Computed values

Task: estimate the PET-MAD-S 1.6 (machine-learned potential) result for BaScTe2F (P4/mmm).
Answer: lowest ω_opt(Γ) (< 0 if imaginary) 54.98 cm⁻¹